Within r2SCAN meta-GGA, Ce3YN4 (Cmmm) is found to have an average Bader volume of Ce of 17.9 Å³, an average Bader volume of Y of 13.7 Å³ and an average Bader volume of N of 15.0 Å³.